First-principles data

| formula | symmetry | functional | remark | result |
|---|---|---|---|---|
| Ag5SiO4 | #58 | r2SCAN meta-GGA | - | cell volume 566.8 Å³; number of formula units Z 4 |
| Cs2PdP2 | Cmcm | r²SCAN+rVV10 | - | cell volume (20 atoms) 624.8 Å³ |
| MgCd4S2Se3 | R3m | DFT-LDA | - | cell volume (hexagonal axes, 30 atoms) 776.7 Å³ |
| V2N | #58 | HSEsol | - | cell volume (6 atoms) 59.16 Å³ |
| Sr2Pd4BiAsP2 | Amm2 | SevenNet-0 (machine-learned potential) | - | cell volume 421.6 Å³; number of formula units Z 2 |
| B20 PtAl | P213 | r2SCAN meta-GGA | - | cell volume (Z = 4) 116.2 Å³; volume per atom 14.52 Å³ |
| NaCl-type ZrB | - | DFT-LDA | - | cell volume 112.6 Å³; number of formula units Z 4 |
| Sr2OTe | #129 | PET-OMAD-S+D3(BJ) (machine-learned potential) | - | cell volume 201.2 Å³; number of formula units Z 2; volume per atom 25.16 Å³ |
| ordered Zn0.5Cd0.5S0.75Se0.25 | #38 | r2SCAN meta-GGA | - | cell volume (16 atoms) 369.9 Å³; volume per atom 23.12 Å³ |
| CaV4O6 | #11 | r²SCAN+U | - | cell volume (Z = 2) 230.3 Å³ |
| WS2 | P63mc | rev-vdW-DF2 | - | cell volume 106.1 Å³; number of atoms in the cell 6 |
| NbTiO4 | Pmn21 | PET-MAD-S 1.6 (machine-learned potential) | - | cell volume 133.0 Å³; number of formula units Z 2 |
| ordered Cd0.75Hg0.25S0.25Te0.75 | #6 | PET-OMAD-S (machine-learned potential) | - | cell volume (8 atoms) 254.3 Å³ |
| RbNaAl2Br8 | #148 | r²SCAN+rVV10 | - | cell volume (hexagonal axes) 1133 Å³; number of formula units Z 3; volume per atom 31.48 Å³ |
| BaAuAlGe2 | #107 | r²SCAN+SOC | - | cell volume 226.4 Å³; number of atoms in the cell 10; volume per atom 22.64 Å³ |
| infinite-layer SrCuO2 | #123 | r2SCAN meta-GGA | - | cell volume 52.62 Å³; number of formula units Z 1; volume per atom 13.15 Å³ |
| TiZnIn | #194 | r²SCAN+D3(BJ)-ATM | - | cell volume 103.7 Å³; number of atoms in the cell 6 |
| Ga4N3P | #8 | DFT (PBEsol) | - | cell volume (Z = 2) 213.5 Å³ |
| Cd3SSeTe | Cm | mBEEF | - | cell volume (12 atoms) 359.6 Å³; volume per atom 29.97 Å³ |
| W2CoPt2Si4 | #156 | HSE06 hybrid DFT | - | cell volume 140.5 Å³; number of formula units Z 1 |
| CdInBiTe | R3m | r2SCAN meta-GGA | - | cell volume (hexagonal axes, Z = 3) 443.8 Å³; volume per atom 36.98 Å³ |
| NaLiTe | #189 | HSEsol | - | cell volume 214.9 Å³; number of formula units Z 3 |
| Al2SbP | #115 | DFT (PBE) | - | cell volume 100.5 Å³; number of formula units Z 1 |
| BeGeAs2 | #122 | r²SCAN+rVV10 | - | cell volume (16 atoms) 313.4 Å³ |
| ordered Cd0.2Hg0.8Te | #44 | SevenNet-l3i5 (machine-learned potential) | - | cell volume (20 atoms) 736.9 Å³ |
| Ba2IrBiN | P4/mmm | r²SCAN+rVV10 | - | cell volume 139.0 Å³; number of atoms in the cell 5; volume per atom 27.81 Å³ |
| NaAg3ZrS4 | P-43m | r2SCAN meta-GGA | - | cell volume 228.2 Å³; number of formula units Z 1 |
| Cu2Hg2Sc2TeS5 | #1 | HSE06 hybrid DFT | - | cell volume 289.4 Å³; number of formula units Z 1 |
| Sc6TaO12 | #148 | r2SCAN meta-GGA | - | cell volume (hexagonal axes) 651.5 Å³; number of formula units Z 3; volume per atom 11.43 Å³ |
| BaSrMg2Ag2 | #65 | r2SCAN meta-GGA | - | cell volume 721.2 Å³; number of formula units Z 4 |
| Mg2AgPd3Zn2 | #69 | r2SCAN meta-GGA | doubtful: it relaxed to a cell whose proportions differ from the given one's by over 8% | cell volume 483.6 Å³; number of formula units Z 4; volume per atom 15.11 Å³ |
| Hf2Nb3Ga4 | #14 | r2SCAN meta-GGA | - | cell volume (18 atoms) 316.6 Å³ |